Q: What does r2SCAN meta-GGA give for Mg₂LaBiO₆ (R3̄)?
A: The average volume per atom is 13.8 A^3/atom.

Q: What does r2SCAN meta-GGA give for YZr5O12 (P1)?
A: The average volume per atom is 11.8 A^3/atom.